With r2SCAN+rVV10 shifted to the HSE06 gap, we obtain for C₂₈H₄₆Li₂N₄ in P1̄, triclinic a calculated absorption onset relative to the band gap of 0.02 eV and an ideal solar cell efficiency η (thickness L = 0.5 μm, direct absorption) of 13.4 %.
With r2SCAN shifted to the HSE06 gap + SOC, we obtain for bismuth(III) selenide in C2/m, monoclinic a calculated absorption onset relative to the band gap of 0.08 eV, an E_onset (direct absorption, α = 10/μm) of 1.33 eV, a direct optical absorption coefficient α at λ = 589 nm of 40 per μm and an ideal solar cell efficiency η (thickness L = 0.5 μm, direct absorption) of 26.0 %.
With r2SCAN+rVV10 shifted to the HSE06 gap, we obtain for tetragonal cesium tin iodide a calculated absorption onset relative to the band gap of 0.16 eV, an E_onset (direct absorption, α = 10/μm) of 1.82 eV, a direct optical absorption coefficient α at λ = 589 nm of 19 per μm and an ideal solar cell efficiency η (thickness L = 0.5 μm, direct absorption) of 21.2 %.
With r2SCAN+rVV10 shifted to the HSE06 gap, we obtain for Ag₂GeSiTe₄ in Fmm2, orthorhombic a calculated absorption onset relative to the band gap of 0.77 eV, an E_onset (direct absorption, α = 10/μm) of 1.48 eV and an ideal solar cell efficiency η (thickness L = 0.5 μm, direct absorption) of 8.9 %.
Calculations on InSbSe in Pm, monoclinic with r2SCAN+rVV10 shifted to the HSE06 gap yield a calculated absorption onset relative to the band gap of 0.44 eV, an E_onset (direct absorption, α = 10/μm) of 2.47 eV, a direct optical absorption coefficient α at λ = 589 nm of 2.1 per μm and an ideal solar cell efficiency η (thickness L = 0.5 μm, direct absorption) of 18.9 %.
Calculations on C19H10O3 in P-1 with r2SCAN+rVV10 shifted to the HSE06 gap yield a calculated absorption onset relative to the band gap of 0.33 eV, an E_onset (direct absorption, α = 10/μm) of 2.96 eV, a direct optical absorption coefficient α at λ = 589 nm of 0.00 per μm and an ideal solar cell efficiency η (thickness L = 0.5 μm, direct absorption) of 7.4 %.
With r2SCAN+rVV10 shifted to the HSE06 gap, we obtain for Mo₂WTe₂Se₄ in P3m1, trigonal a calculated absorption onset relative to the band gap of 0.65 eV, an E_onset (direct absorption, α = 10/μm) of 1.69 eV, a direct optical absorption coefficient α at λ = 589 nm of 17 per μm and an ideal solar cell efficiency η (thickness L = 0.5 μm, direct absorption) of 14.6 %.
With r2SCAN shifted to the HSE06 gap + SOC, we obtain for Pt₂BiLiO₄ in P4/nmm, tetragonal a calculated absorption onset relative to the band gap of 0.64 eV, an E_onset (direct absorption, α = 10/μm) of 2.10 eV, a direct optical absorption coefficient α at λ = 589 nm of 10 per μm and an ideal solar cell efficiency η (thickness L = 0.5 μm, direct absorption) of 14.9 %.
Calculations on rhenium pentafluoride in C2/c, monoclinic with r2SCAN+rVV10 shifted to the HSE06 gap yield a calculated absorption onset relative to the band gap of 0.13 eV, an E_onset (direct absorption, α = 10/μm) of 3.62 eV, a direct optical absorption coefficient α at λ = 589 nm of 0.00 per μm and an ideal solar cell efficiency η (thickness L = 0.5 μm, direct absorption) of 4.2 %.
With r2SCAN shifted to the HSE06 gap, we obtain for Sn₂Rh₂NbTa in Pm, monoclinic a calculated absorption onset relative to the band gap of 0.34 eV, an E_onset (direct absorption, α = 10/μm) of 2.12 eV, a direct optical absorption coefficient α at λ = 589 nm of 9.4 per μm and an ideal solar cell efficiency η (thickness L = 0.5 μm, direct absorption) of 21.5 %.
Calculations on Rb2RhU3O12 in R-3m with r2SCAN shifted to the HSE06 gap yield a calculated absorption onset relative to the band gap of 0.00 eV, an E_onset (direct absorption, α = 10/μm) of 1.60 eV, a direct optical absorption coefficient α at λ = 589 nm of 0.54 per μm and an ideal solar cell efficiency η (thickness L = 0.5 μm, direct absorption) of 28.3 %.
Calculations on ThH₂S in Pmmn, orthorhombic with r2SCAN shifted to the HSE06 gap yield a calculated absorption onset relative to the band gap of 0.45 eV, an E_onset (direct absorption, α = 10/μm) of 3.57 eV, a direct optical absorption coefficient α at λ = 589 nm of 0.00 per μm and an ideal solar cell efficiency η (thickness L = 0.5 μm, direct absorption) of 5.0 %.
Calculations on VLiP₂Se₆ in C2, monoclinic with r2SCAN+rVV10 shifted to the HSE06 gap yield a calculated absorption onset relative to the band gap of 0.07 eV, an E_onset (direct absorption, α = 10/μm) of 2.53 eV, a direct optical absorption coefficient α at λ = 589 nm of 5.1 per μm and an ideal solar cell efficiency η (thickness L = 0.5 μm, direct absorption) of 28.5 %.
With r2SCAN+rVV10 shifted to the HSE06 gap, we obtain for K2NpSbTe4 in P2/m a calculated absorption onset relative to the band gap of 0.50 eV, an E_onset (direct absorption, α = 10/μm) of 2.29 eV, a direct optical absorption coefficient α at λ = 589 nm of 2.0 per μm and an ideal solar cell efficiency η (thickness L = 0.5 μm, direct absorption) of 18.1 %.
With r2SCAN+U+rVV10 shifted to the HSE06 gap, we obtain for MoCs₂Br₅Cl in Fmm2, orthorhombic a calculated absorption onset relative to the band gap of 0.35 eV, an E_onset (direct absorption, α = 10/μm) of 2.37 eV, a direct optical absorption coefficient α at λ = 589 nm of 4.6 per μm and an ideal solar cell efficiency η (thickness L = 0.5 μm, direct absorption) of 24.1 %.
Calculations on PdK₂TeSe in Imm2, orthorhombic with r2SCAN+rVV10 shifted to the HSE06 gap yield a calculated absorption onset relative to the band gap of 0.99 eV, an E_onset (direct absorption, α = 10/μm) of 2.42 eV, a direct optical absorption coefficient α at λ = 589 nm of 0.00 per μm and an ideal solar cell efficiency η (thickness L = 0.5 μm, direct absorption) of 8.4 %.